O1-NiO2 in P-3m1, Ni vacancy / r2SCAN+rVV10 with HSE06 band edges (remark: further charges may be stable) / zero-phonon line energy E$_{ZPL}$ for capture of a hole by the defect with charge 0 1.37 eV / Franck-Condon shift d$_{FC}$ for capture of a hole by a center of charge 0 0.17 eV / average phonon energy for hole capture in charge state 0 52 meV / lower limit on the Huang–Rhys factor for hole capture by a center of charge 0 3.2 / classical barrier for nonradiative hole capture in charge state 0 2.17 eV / luminescence peak if a centre of charge 0 captures a hole radiatively 1.20 eV
K$_2$Sn(NH$_2$)$_6$ in R$\bar{3}$, No. 148, V$_{\mathrm{H}}$, Wyckoff position 18f (0.04, 0.76, 0.3) / r2SCAN with HSE06 band edges / zero-phonon line energy E$_{ZPL}$ for capture of a hole by the defect with charge -1 2.72 eV / Franck-Condon shift d$_{FC}$ for capture of a hole by a center of charge -1 0.85 eV / average phonon energy for hole capture in charge state -1 60 meV / lower limit on the Huang–Rhys factor for hole capture by a center of charge -1 14.3 / classical barrier for nonradiative hole capture in charge state -1 1.02 eV / luminescence peak if a centre of charge -1 captures a hole radiatively 1.87 eV
BaZnSnS$_4$ in Fdd2, No. 43, V$_{\mathrm{Sn}}$, Wyckoff site 16b, x = 0.07, y = 0.38, z = 0.29 / r2SCAN+rVV10 with HSE06 band edges (remark: further charges may be stable) / zero-phonon line energy E$_{ZPL}$ for capture of a hole by the defect with charge -2 1.99 eV / Franck-Condon shift d$_{FC}$ for capture of a hole by a center of charge -2 0.89 eV / average phonon energy for hole capture in charge state -2 15 meV / lower limit on the Huang–Rhys factor for hole capture by a center of charge -2 61.1 / classical barrier for nonradiative hole capture in charge state -2 0.34 eV / luminescence peak if a centre of charge -2 captures a hole radiatively 1.10 eV
BaGe$_2$O$_5$ in Cmce, No. 64, K$_{\mathrm{Ba}}$ / r2SCAN with HSE06 band edges (remark: further charges may be stable) / ZPL of the conduction-band-to-defect transition (initial charge state 0) 2.78 eV / reorganization energy for electron capture by the q = 0 defect 1.28 eV / ⟨ħω⟩ (e⁻ capture, initial q = 0) 54 meV / Huang–Rhys factor (lower bound) for electron capture in the 0 charge state 23.5 / classical barrier height E$_b$ for radiationless electron capture at defect charge 0 0.44 eV / emission peak energy for radiative electron capture in charge state 0 1.50 eV
BiSnSbO$_6$ in P312, No. 149, Ni$_{\mathrm{Sn}}$ / r2SCAN with HSE06 band edges (remark: further charges may be stable) / ZPL of the conduction-band-to-defect transition (initial charge state -1) 2.07 eV / reorganization energy for electron capture by the q = -1 defect 1.03 eV / ⟨ħω⟩ (e⁻ capture, initial q = -1) 61 meV / Huang–Rhys factor (lower bound) for electron capture in the -1 charge state 16.9 / classical barrier height E$_b$ for radiationless electron capture at defect charge -1 0.26 eV / emission peak energy for radiative electron capture in charge state -1 1.04 eV
Bi$_2$WO$_4$(TeO$_3$)$_2$ in C2/c, No. 15, V$_{\mathrm{Bi}}$ / r2SCAN+rVV10 with HSE06 band edges (remark: further charges may be stable) / ZPL of the conduction-band-to-defect transition (initial charge state +1) 2.76 eV / reorganization energy for electron capture by the q = +1 defect 1.69 eV / ⟨ħω⟩ (e⁻ capture, initial q = +1) 41 meV / classical barrier height E$_b$ for radiationless electron capture at defect charge +1 0.17 eV / emission peak energy for radiative electron capture in charge state +1 1.06 eV / spectral width of the emission at room temperature (e⁻ capture, initial q = +1) 0.76 eV
BaAgSF in P4/nmm, No. 129, V$_{\mathrm{S}}$ / r2SCAN with HSE06 band edges (remark: further charges may be stable) / ZPL of the conduction-band-to-defect transition (initial charge state +2) 1.65 eV / reorganization energy for electron capture by the q = +2 defect 0.85 eV / ⟨ħω⟩ (e⁻ capture, initial q = +2) 16 meV / Huang–Rhys factor (lower bound) for electron capture in the +2 charge state 53.3 / classical barrier height E$_b$ for radiationless electron capture at defect charge +2 0.19 eV / emission peak energy for radiative electron capture in charge state +2 0.80 eV
Ba$_4$Nb$_2$TeO$_{12}$ in R3m, No. 160, N$_{\mathrm{O}}$, Wyckoff site 9b, x = 0.17, y = 0.83, z = 0.33 / r2SCAN with HSE06 band edges / ZPL of the conduction-band-to-defect transition (initial charge state 0) 2.85 eV / reorganization energy for electron capture by the q = 0 defect 1.27 eV / ⟨ħω⟩ (e⁻ capture, initial q = 0) 54 meV / Huang–Rhys factor (lower bound) for electron capture in the 0 charge state 23.6 / classical barrier height E$_b$ for radiationless electron capture at defect charge 0 0.50 eV / emission peak energy for radiative electron capture in charge state 0 1.58 eV